DFT results

According to the bands' velocities (r2SCAN, with PBEsol's spin-orbit correction), palladium monotelluride [R3m] (spin-orbit: if heavy) has a ħω_p (r²SCAN) of 3.63 eV.